First-principles data

Crystal & Symmetry & Functional & Result \\
\hline
RuO4 & C2/c & r²SCAN+rVV10 & unit cell volume 284.1 Å³; number of formula units Z 4 \\
Li$_2$TaNbO$_4$ & Pmma & DFT-r2SCAN & volume of the unit cell (16 atoms) 152.0 Å³ \\
iodide of Millon's base (Hg$_2$NI) & - & DFT-r2SCAN & cell volume V (Z = 4) 457.3 Å³ \\
HgCd$_3$Se$_4$ & R3m & DFT-r2SCAN & unit-cell volume (hexagonal axes) 698.4 Å³; number of formula units Z 3 \\
In$_2$NP & P-4m2 & PBE+D3(BJ) & volume of the unit cell (4 atoms) 81.83 Å³; volume per atom 20.46 Å³ \\
NaLi$_3$Au$_4$Br$_8$ & R-3m & DFT-PBEsol & volume of the conventional unit cell (hexagonal axes) 1328 Å³; number of formula units Z 3; volume per atom 27.68 Å³ \\
C8H9BF5NS & P-1 & r²SCAN+rVV10 & unit-cell volume (50 atoms) 491.0 Å³; volume per atom 9.820 Å³ \\
La$_3$CoGa$_{10}$ & Pmmm & DFT-r2SCAN & volume of the conventional unit cell 285.3 Å³; number of atoms in the cell 14; volume per atom 20.38 Å³ \\
Ba$_{24}$Cr$_7$O$_{44}$(SO$_4$) & Cm & DFT-r2SCAN & volume of the unit cell 3224 Å³; number of formula units Z 2 \\
face-centered cubic Pt & - & DFT-PBEsol & cell volume V 60.06 Å³; number of atoms in the cell 4; volume per atom 15.01 Å³ \\
MgZn2-type ScRe$_2$ & - & DFT-r2SCAN & unit cell volume 205.6 Å³; number of atoms in the cell 12 \\
TiRu$_2$In & P4/mmm & DFT-PBEsol & volume of the unit cell 60.56 Å³; number of atoms in the cell 4 \\
FeRh$_2$Zn & P4/mmm & DFT-PBEsol & cell volume V 52.32 Å³; number of atoms in the cell 4 \\
MgCePd & P-62m & DFT-PBEsol & unit cell volume (9 atoms) 196.0 Å³ \\
PbAg$_2$ZrTe$_4$ & Cmm2 & SevenNet-l3i5 (machine-learned potential) & unit cell volume (16 atoms) 580.5 Å³ \\
hexagonal CsAlF4 & P-62m & DFT-PBE & conventional cell volume 305.6 Å³; number of formula units Z 3 \\
TbMoSi & Pmmn & DFT-r2SCAN & unit cell volume (6 atoms) 117.0 Å³ \\
B$_4$AsBi$_3$ & I-42m & DFT (LDA) & unit cell volume 285.6 Å³; number of formula units Z 2 \\
La$_3$Sn$_4$Ge$_2$ & C2/m & DFT-PBEsol & volume of the unit cell 482.6 Å³; number of atoms in the cell 18 \\
Hf$_2$Ga$_3$Al & Cmmm & DFT-r2SCAN & unit cell volume 206.5 Å³; number of formula units Z 2 \\
Au$_3$InSnBi & R3 & HISS+SOC & volume of the unit cell (hexagonal axes) 418.3 Å³; number of atoms in the cell 18 \\
SrNi2Si2 & I4/mmm & vdW-DF3-opt2 & conventional cell volume 164.7 Å³; number of formula units Z 2 \\
CdAu$_2$Sn & Fm-3m & WC & volume of the unit cell 319.9 Å³; number of atoms in the cell 16; volume per atom 19.99 Å³ \\
cubic InP & F-43m & DFT (LDA) & unit cell volume 198.4 Å³; number of formula units Z 4 \\